According to GGA-PBEsol, rock-salt LaS (Fm-3m, no. 225) ((001) biaxial strain, ε = -1%) has an in-plane ρ0 × λ (⊥ c) of 10.65 10⁻¹⁶ Ω m², a ρ0 × λ (∥ c) of 11.17 10⁻¹⁶ Ω m², a strain energy of 3.811 meV/atom and an average in-plane stress (tensile positive) of -2.579 GPa.
According to GGA-PBEsol, CuTi (P4/nmm, no. 129) (keeping the TiAu lattice) has an in-plane ρ0 × λ (⊥ c) of 11.29 10⁻¹⁶ Ω m² and a ρ0 × λ (∥ c) of 19.18 10⁻¹⁶ Ω m².
At the GGA-PBE level, rock-salt ZrN (Fm-3m) (-1.5% biaxial strain in the (001) plane) shows an in-plane ρ0 × λ (⊥ c) of 6.477 10⁻¹⁶ Ω m², a ρ0 × λ (∥ c) of 6.742 10⁻¹⁶ Ω m², a strain energy of 11.05 meV/atom and an average in-plane stress (tensile positive) of -9.802 GPa.
At the r²SCAN level, gamma-AlTi shows an in-plane ρ0 × λ (⊥ c) of 8.533 10⁻¹⁶ Ω m² and a ρ0 × λ (∥ c) of 10.71 10⁻¹⁶ Ω m².
According to GGA-PBEsol, beta-brass (CuZn) (Pm-3m, no. 221) ((111) biaxial strain, ε = -1%) has an in-plane ρ0 × λ (⊥ c) of 6.982 10⁻¹⁶ Ω m², a ρ0 × λ (∥ c) of 7.039 10⁻¹⁶ Ω m², a strain energy of 2.301 meV/atom and an average in-plane stress (tensile positive) of -3.166 GPa.
According to GGA-PBE, CdTi2 (I4/mmm, no. 139) has an in-plane ρ0 × λ (⊥ c) of 15.62 10⁻¹⁶ Ω m² and a ρ0 × λ (∥ c) of 27.31 10⁻¹⁶ Ω m².
According to RPBE, Al2NP (R-3m, no. 166) has an in-plane ρ0 × λ (⊥ c) of 12.02 10⁻¹⁶ Ω m² and a ρ0 × λ (∥ c) of 21.83 10⁻¹⁶ Ω m².
According to GGA-PBEsol, Ba2N (R-3m, no. 166) ((0001) biaxial strain, ε = +1%) has an in-plane ρ0 × λ (⊥ c) of 23.29 10⁻¹⁶ Ω m², a ρ0 × λ (∥ c) of 78.65 10⁻¹⁶ Ω m², a strain energy of 1.114 meV/atom and an average in-plane stress (tensile positive) of 0.612 GPa.
At the GGA-PBEsol level, hexagonal close-packed Re ((0001) biaxial strain, ε = +1.2%) shows an in-plane ρ0 × λ (⊥ c) of 6.683 10⁻¹⁶ Ω m², a ρ0 × λ (∥ c) of 4.550 10⁻¹⁶ Ω m², a strain energy of 9.808 meV/atom and an average in-plane stress (tensile positive) of 8.370 GPa.
At the r²SCAN level, C3Hf2Ti (P-3m1, no. 164) shows an in-plane ρ0 × λ (⊥ c) of 26.61 10⁻¹⁶ Ω m², a ρ0 × λ (∥ c) of 24.84 10⁻¹⁶ Ω m², a Poisson's ratio (Voigt–Reuss–Hill average) of 0.196, a polycrystalline longitudinal elastic wave velocity vl of 6.921 km s⁻¹, a speed of sound (shear waves, polycrystal) of 4.255 km s⁻¹ and a θD^el of 615.4 K.
According to GGA-PBEsol, ZrVWC2 (R3m) has an in-plane ρ0 × λ (⊥ c) of 14.99 10⁻¹⁶ Ω m², a ρ0 × λ (∥ c) of 15.09 10⁻¹⁶ Ω m², a Poisson's ratio (Voigt–Reuss–Hill average) of 0.257, a polycrystalline longitudinal elastic wave velocity vl of 6.668 km s⁻¹, a speed of sound (shear waves, polycrystal) of 3.811 km s⁻¹ and a θD^el of 551.0 K.
According to r²SCAN, B11 TiAu (P4/nmm) has an in-plane ρ0 × λ (⊥ c) of 11.25 10⁻¹⁶ Ω m² and a ρ0 × λ (∥ c) of 27.22 10⁻¹⁶ Ω m².